{"formula": "SrNi4O8", "sg": "R-3m", "xc": "harmonic phonons (r²SCAN+U, with PBEsol+U's Born charges)", "r2SCAN+U vibrational entropy S_vib at 298 K [J/(mol K)]": 199, "phonon heat capacity at 298 K in the harmonic approximation (r2SCAN+U) [J/(mol K)]": 229, "minimum phonon frequency over cell-doubling q-points calculated with r2SCAN+U (negative values indicate imaginary modes) [cm^-1]": 46, "first phononic bandgap edge ratio f_upper/f_lower from r2SCAN+U (1 when there is no gap)": 1, "highest zone-centre mode frequency from r²SCAN+U, neglecting LO–TO splitting [cm^-1]": 653, "frequency of the most unstable phonon mode from r²SCAN+U (negative, or 0 if all modes are stable) [cm^-1]": 0}
{"formula": "LiGdUF8", "sg": "I-4", "xc": "harmonic phonons (r²SCAN+U, with PBEsol+U's Born charges)", "r2SCAN+U vibrational entropy S_vib at 298 K [J/(mol K)]": 283, "phonon heat capacity at 298 K in the harmonic approximation (r2SCAN+U) [J/(mol K)]": 236, "minimum phonon frequency over cell-doubling q-points calculated with r2SCAN+U (negative values indicate imaginary modes) [cm^-1]": 30, "first phononic bandgap edge ratio f_upper/f_lower from r2SCAN+U (1 when there is no gap)": 1.06, "highest zone-centre mode frequency from r²SCAN+U, neglecting LO–TO splitting [cm^-1]": 498, "lowest q = 0 optical phonon wavenumber at the r2SCAN+U level (negative for an unstable mode) [cm^-1]": 105}
{"formula": "Li2CrO3", "sg": "Cmc21", "xc": "harmonic phonons (r²SCAN+U, with PBEsol+U's Born charges)", "r2SCAN+U vibrational entropy S_vib at 298 K [J/(mol K)]": 96.0, "phonon heat capacity at 298 K in the harmonic approximation (r2SCAN+U) [J/(mol K)]": 108.0, "minimum phonon frequency over cell-doubling q-points calculated with r2SCAN+U (negative values indicate imaginary modes) [cm^-1]": 100, "first phononic bandgap edge ratio f_upper/f_lower from r2SCAN+U (1 when there is no gap)": 1.06, "highest zone-centre mode frequency from r²SCAN+U, neglecting LO–TO splitting [cm^-1]": 831, "frequency of the most unstable phonon mode from r²SCAN+U (negative, or 0 if all modes are stable) [cm^-1]": 0}
{"formula": "LiCuO2", "sg": "C2/m", "xc": "r²SCAN+U, harmonic", "r2SCAN+U vibrational entropy S_vib at 298 K [J/(mol K)]": 69.6, "minimum phonon frequency over cell-doubling q-points calculated with r2SCAN+U (negative values indicate imaginary modes) [cm^-1]": 73, "first phononic bandgap edge ratio f_upper/f_lower from r2SCAN+U (1 when there is no gap)": 1.02, "highest zone-centre mode frequency from r²SCAN+U, neglecting LO–TO splitting [cm^-1]": 668, "frequency of the most unstable phonon mode from r²SCAN+U (negative, or 0 if all modes are stable) [cm^-1]": 0, "lowest q = 0 optical phonon wavenumber at the r2SCAN+U level (negative for an unstable mode) [cm^-1]": 153}
{"formula": "cerium(III) vanadium(III) oxide (CeVO3)", "sg": "Pnma", "xc": "harmonic phonons (r²SCAN+U, with PBEsol+U's Born charges)", "r2SCAN+U vibrational entropy S_vib at 298 K [J/(mol K)]": 102.0, "phonon heat capacity at 298 K in the harmonic approximation (r2SCAN+U) [J/(mol K)]": 99.5, "minimum phonon frequency over cell-doubling q-points calculated with r2SCAN+U (negative values indicate imaginary modes) [cm^-1]": 68, "first phononic bandgap edge ratio f_upper/f_lower from r2SCAN+U (1 when there is no gap)": 1.02, "highest zone-centre mode frequency from r²SCAN+U, neglecting LO–TO splitting [cm^-1]": 676, "frequency of the most unstable phonon mode from r²SCAN+U (negative, or 0 if all modes are stable) [cm^-1]": 0, "observed": "standard entropy 116.7 J/(mol K) (298 K), heat capacity 108.6 J/(mol K) (298 K)"}
{"formula": "Cu3Mo2O9", "sg": "Pnma", "xc": "harmonic phonons (r²SCAN+U, with PBEsol+U's Born charges)", "r2SCAN+U vibrational entropy S_vib at 298 K [J/(mol K)]": 316, "phonon heat capacity at 298 K in the harmonic approximation (r2SCAN+U) [J/(mol K)]": 265, "minimum phonon frequency over cell-doubling q-points calculated with r2SCAN+U (negative values indicate imaginary modes) [cm^-1]": 22, "first phononic bandgap edge ratio f_upper/f_lower from r2SCAN+U (1 when there is no gap)": 1.16, "highest zone-centre mode frequency from r²SCAN+U, neglecting LO–TO splitting [cm^-1]": 1008, "frequency of the most unstable phonon mode from r²SCAN+U (negative, or 0 if all modes are stable) [cm^-1]": 0}
{"formula": "Ni17O4(AsO6)2(AsO4)4", "sg": "P2/m", "xc": "harmonic phonons (r²SCAN+U, with PBEsol+U's Born charges)", "r2SCAN+U vibrational entropy S_vib at 298 K [J/(mol K)]": 946, "phonon heat capacity at 298 K in the harmonic approximation (r2SCAN+U) [J/(mol K)]": 1023, "minimum phonon frequency over cell-doubling q-points calculated with r2SCAN+U (negative values indicate imaginary modes) [cm^-1]": 60, "first phononic bandgap edge ratio f_upper/f_lower from r2SCAN+U (1 when there is no gap)": 1.08, "highest zone-centre mode frequency from r²SCAN+U, neglecting LO–TO splitting [cm^-1]": 858, "frequency of the most unstable phonon mode from r²SCAN+U (negative, or 0 if all modes are stable) [cm^-1]": 0}